DFT results

When Be2ZrGeN4 (I-42m) is calculated with DD-RSH-CAM with spin-orbit coupling, the calculated DD-RSH-CAM Eg(min. direct) − Eg(fundamental) is 0.41 eV. We ran DD-RSH-CAM with spin-orbit coupling on SrTeO4 (Pbcn) and found that its calculated DD-RSH-CAM Eg(min. direct) − Eg(fundamental) is 0.01 eV.